| Compound | Symmetry | System | Functional | Electronic heat capacity coefficient γ [mJ/(mol K²)] | experimental value |
|---|---|---|---|---|---|
| cubic FeZn6 | Fm-3m | (111) biaxial strain, ε = +1% | PBEsol+DMFT | 14.154 | - |
| FeB-type titanium monoboride (TiB) | - | - | PBEsol+DMFT | 2.666 | Sommerfeld coefficient = 2.96 mJ/(mol K²) |
| tetragonal ZrNi2B2 | I4/mmm | - | PBEsol+DMFT | 7.400 | - |
| orthorhombic RhGeO4 | Cmmm | - | PBEsol+DMFT | 13.956 | - |
| rhombohedral PdZnO2 | R-3m | strained +5.4% in shear between [1-100] and [0001] | PBEsol+DMFT | 6.808 | - |
| monoclinic Ca3CoC4 | C2/m | (100) biaxial strain, ε = +0.5% | PBEsol+DMFT | 18.352 | - |
| tetragonal AgCoB | P4/nmm | - | PBEsol+DMFT | 2.706 | - |
| TaCo2Al | Fm-3m | - | PBEsol+DMFT | 19.448 | - |
| orthorhombic Pt4NiGa | Cmmm | - | PBEsol+DMFT | 20.898 | - |
| monoclinic Rh2CoNi | C2/m | - | PBEsol+DMFT | 52.44 | - |
| orthorhombic ordered Nb0.25Ta0.75 | Immm | under 8 GPa pressure | PBEsol+DMFT | 2.993 | - |
| cubic Ni3AuIn4 | Im-3m | - | PBEsol+DMFT | 7.992 | - |
| Sc2Co2Al | Immm | - | PBEsol+DMFT | 11.455 | - |
| Ti2Br5Cl | Amm2 | - | PBEsol+DMFT | 37.368 | - |
| gamma-titanium aluminide (TiAl) | P4/mmm | - | PBEsol+DMFT | 5.434 | - |
| monoclinic Re3Pd5 | P2/m | at the lattice parameters of Mn3Pd5 | PBEsol+DMFT | 24.832 | - |
| rhombohedral VTiCN | R3m | under 7.5 GPa pressure | PBEsol+DMFT | 4.696 | - |
| tetragonal CoGeOS | P4/nmm | - | PBEsol+DMFT | 7.664 | - |
| orthorhombic VMo2 | Cmcm | - | PBEsol+DMFT | 4.809 | - |
| rhombohedral iron monosilicide (FeSi) | R-3m | - | PBEsol+DMFT | 1.938 | FeSi (cubic, P213): Sommerfeld coefficient = 5.1 mJ/(mol K²) (linear term below 0.1 K, from defect-induced carriers) |
| TiRhCuAl | F-43m | - | PBEsol+DMFT | 8.136 | - |
| monoclinic Ti2NbSiGe5 | C2 | - | PBEsol+DMFT | 7.596 | - |
| Mg2Hg2Zn3CuS8 | Pm | on the lattice of Mg2Hg2Zn3CdS8 | PBEsol+DMFT | 16.72 | - |
| monoclinic PtNiS4 | C2/m | - | PBEsol+DMFT | 5.490 | - |
| trigonal HfV4Se10 | P-3m1 | - | PBEsol+DMFT | 74.67 | - |
| tetragonal FeNbGe2(1 0 0) surface | P4/nmm | 3.6-Å-thick slab | PBEsol+DMFT | 15.916 | - |
| cubic PrPd2In | Fm-3m | - | PBEsol+DMFT | 5.052 | - |
| tetragonal V4Pt5Au(1 1 0) surface | P4/mmm | 3.8-Å-thick slab | PBEsol+DMFT | 49.26 | - |
| TiRe2S4Se2 | P3m1 | - | PBEsol+DMFT | 12.834 | - |
| L10 PtPd | P4/mmm | - | PBEsol+DMFT | 8.152 | - |
| trigonal Hf3NbZn8 | P3m1 | - | PBEsol+DMFT | 33.18 | - |
| monoclinic V2Se3(0 1 0) surface | P21/m | 6.5-Å-thick slab | PBEsol+DMFT | 17.580 | - |